When orthorhombic LiUTiS4 (space group Imma) is calculated with DFT (r2SCAN), the calculated band gap in the semiconducting spin channel is 2.09 eV.
When monoclinic WCl4 (space group C2/m) is calculated with SCAN, the calculated direct gap Eg^dir is 0.48 eV.
When conduction electrons in yavapaiite-type SrGe(PO4)2 (space group C2/m) is calculated with HSE06 + SOC, the peak τ-scaled power factor σS²/τ at 300 K is 6.5 ×10¹⁰ W/(m K² s), the peak τ-scaled power factor σS²/τ at 600 K is 20 ×10¹⁰ W/(m K² s) and the peak τ-scaled power factor σS²/τ at 900 K is 33 ×10¹⁰ W/(m K² s).
When monoclinic TlIrOCl4 (space group C2/m) is calculated with r²SCAN+rVV10, the E_form is -0.87 eV per atom.
Experiment gives ZnSnSb2 (I-42d) a = 6.273, c = 12.546 Å (chalcopyrite, 298 K) and a density of 5.752 g/cm³ (chalcopyrite, X-ray). We ran hybrid DFT (HSE06) on chalcopyrite-type ZnSnSb2 and found that its a-axis length is 6.324 Å, its cell length c is 12.68 Å, its volumetric mass density is 5.599 g/cm3, its mean nearest-neighbour distance is 2.703 Å and its average distance between Zn and its 4 nearest neighbours is 2.662 Å.
When monoclinic Sr2BiScO6 (space group P21/c) is calculated with DFT (r2SCAN) (remark: without LO-TO splitting), the top zone-centre optical mode is 695 cm-1.
When tetragonal TaAl (space group I41/amd) is calculated with WC, the density of states N(E) averaged over approximately EF ± 0.2 eV is 0.591 states/eV per atom and the ⟨vF⟩ is 4.826 10⁵ m/s.
When orthorhombic CuGeAsSe (space group Pca21) is calculated with an optimally tuned hybrid (PBE-based), the second central moment of the Wannier function used in the tuning procedure is 6.46 Å².